First-principles data

With r²SCAN, we obtain for Cu₃RhF₉ (space group Cc) a band gap pressure coefficient of -29.1 meV/GPa, a computed dE_g/d ln V of 0.97 eV, a computed V(∂Eg^dir/∂V) of 1.13 eV, a log-log slope of magnetic moment versus volume of 0.08 and a bulk modulus of 33.4 GPa.